DFT results

tin(II) bromide (SnBr<sub>2</sub>) (P6<sub>3</sub>/m)
functional: r2SCAN+rVV10
average second-order on-site IFC of Sn atoms: 56 N/m
average second-order on-site IFC of Br atoms: 48 N/m

NdP<sub>5</sub> (P2<sub>1</sub>/m)
functional: r2SCAN
average second-order on-site IFC of Nd atoms: 125 N/m
average second-order on-site IFC of P atoms: 195 N/m

TaNiB2 (Pnma)
functional: r2SCAN
average second-order on-site IFC of Ta atoms: 279 N/m
average second-order on-site IFC of Ni atoms: 238 N/m
average second-order on-site IFC of B atoms: 238 N/m

Tl<sub>3</sub>BSe<sub>3</sub> (P2<sub>1</sub>/m)
functional: r2SCAN+rVV10
average second-order on-site IFC of Tl atoms: 26 N/m
average second-order on-site IFC of B atoms: 229 N/m
average second-order on-site IFC of Se atoms: 113 N/m

C2HN3 (Cmc21)
functional: r2SCAN
average second-order on-site IFC of C atoms: 673 N/m
average second-order on-site IFC of H atoms: 255 N/m
average second-order on-site IFC of N atoms: 660 N/m

KZn2(BO3)Cl2 (R32)
functional: r2SCAN
average second-order on-site IFC of K atoms: 25 N/m
average second-order on-site IFC of Zn atoms: 185 N/m
average second-order on-site IFC of B atoms: 638 N/m
average second-order on-site IFC of O atoms: 358 N/m
average second-order on-site IFC of Cl atoms: 59 N/m

SrRuO4 (I41/amd)
functional: r2SCAN
average second-order on-site IFC of Sr atoms: 108 N/m
average second-order on-site IFC of Ru atoms: 690 N/m
average second-order on-site IFC of O atoms: 218 N/m

Hf<sub>7</sub>ZrO<sub>16</sub> (P1)
functional: r2SCAN
average second-order on-site IFC of Hf atoms: 360 N/m
average second-order on-site IFC of Zr atoms: 350 N/m
average second-order on-site IFC of O atoms: 227 N/m